Calculated properties

We ran PBEsol+DMFT on Hf6NiAs2 [P-62m] and found that its Sommerfeld coefficient is 13.806 mJ/(mol K²). We ran PBEsol+DMFT on a (010)-oriented surface of NiCoW2 [C2/m, no. 12] (6.9 Å thick layer) and found that its Sommerfeld coefficient is 18.164 mJ/(mol K²). We ran PBEsol+DMFT on NaLi2CrO4 [I-42m] (at 7.5 GPa) and found that its Sommerfeld coefficient is 61.616 mJ/(mol K²). When MoB4 (molybdenum tetraboride) [P6_3/mmc, no. 194] is calculated with PBEsol+DMFT, the Sommerfeld coefficient is 1.545 mJ/(mol K²). When Al4NiCo [P4/mmm, no. 123] is calculated with PBEsol+DMFT, the Sommerfeld coefficient is 9.024 mJ/(mol K²). When HfNbP2 [R3m] is calculated with PBEsol+DMFT, the Sommerfeld coefficient is 5.944 mJ/(mol K²). We ran PBEsol+DMFT on GaCoRuTa [F-43m, no. 216] and found that its Sommerfeld coefficient is 17.508 mJ/(mol K²). When PbRuLa3 [Pm-3m, no. 221] is calculated with PBEsol+DMFT, the Sommerfeld coefficient is 7.925 mJ/(mol K²). When NbSn2PtTe8 [P3m1] is calculated with PBEsol+DMFT, the Sommerfeld coefficient is 22.02 mJ/(mol K²). When a (100)-oriented slab of CuNiLaSi2 (thickness: approx. 8 Å, indexing: ordered cell) is calculated with PBEsol+DMFT, the Sommerfeld coefficient is 9.530 mJ/(mol K²). We ran PBEsol+DMFT on PdNb3 [Pm-3n, no. 223] and found that its Sommerfeld coefficient is 11.400 mJ/(mol K²). When CrMoW2N4 [P-6m2, no. 187] is calculated with PBEsol+DMFT, the Sommerfeld coefficient is 15.480 mJ/(mol K²). We ran PBEsol+DMFT on Ga3CoSc3Ge2 [P-62m, no. 189] and found that its Sommerfeld coefficient is 6.687 mJ/(mol K²). When PdCo2Pt [P3m1, no. 156] is calculated with PBEsol+DMFT, the Sommerfeld coefficient is 81.12 mJ/(mol K²). When Y2Co5P2 [P4/mmm] is calculated with PBEsol+DMFT, the Sommerfeld coefficient is 24.705 mJ/(mol K²). When MoSi2-type Ti2Pd [I4/mmm] is calculated with PBEsol+DMFT, the Sommerfeld coefficient is 5.121 mJ/(mol K²).